Co3PtNi2 in I41/amd, +1.2% biaxial strain in the (001) plane | r²SCAN | density of states within about 0.4 eV of the Fermi energy: 0.817 states/eV per atom | spin polarisation in the vicinity of the Fermi level: -69.08 % | max. atomic spin moment m_s: 1.991 μ_B
ordered ScIn2Te1.5S2.5 in Pm, shear strain of +0.75% between the [100] and [010] directions | OFR2 | density of states within about 0.4 eV of the Fermi energy: 0.323 states/eV per atom
Nb2Pt3S8Se2 in P-3m1, As_Se defect, substituted fraction x = 1/6 | optB88-vdW | density of states within about 0.4 eV of the Fermi energy: 0.360 states/eV per atom
Hf-Mn-Pd compound HfMnPd14 in P4/mmm | optB88-vdW | density of states within about 0.4 eV of the Fermi energy: 1.015 states/eV per atom | spin polarisation in the vicinity of the Fermi level: -0.48 % | max. atomic spin moment m_s: 3.978 μ_B
ordered La4WTe2Se0.5S0.5 in C2/m | optB88-vdW | density of states within about 0.4 eV of the Fermi energy: 0.779 states/eV per atom
Ti-Ni-Al compound TiNiAl4 in P-1 | HSE12 | density of states within about 0.4 eV of the Fermi energy: 0.329 states/eV per atom
Hf-Ru-Ir compound Hf3Ru2Ir in P4/mmm | r2SCAN+rVV10 | density of states within about 0.4 eV of the Fermi energy: 0.531 states/eV per atom
Y9Al3SO2 in P-3m1, under uniaxial strain of -0.75% in the [0001] direction | r²SCAN | density of states within about 0.4 eV of the Fermi energy: 0.607 states/eV per atom | E_strained − E_unstrained: 0.419 meV per atom | uniaxial tensile stress (negative in compression): -0.801 GPa
Ag6GaSn in P4/mmm | PBEsol (remark: doubtful) | density of states within about 0.4 eV of the Fermi energy: 0.283 states/eV per atom
Sr-Au-Zn compound Sr2AuZn5 in P2_1/m, Pd_Au defect, substituted fraction x = 1/4 | HSE06 | density of states within about 0.4 eV of the Fermi energy: 0.424 states/eV per atom
barium scandium phosphide (Ba2ScP2) in C2/c | HSE03 | density of states within about 0.4 eV of the Fermi energy: 0.557 states/eV per atom
luzonite Cu3AsS4, I_S defect, substituted fraction x = 1/16 | PBEsol | density of states within about 0.4 eV of the Fermi energy: 0.354 states/eV per atom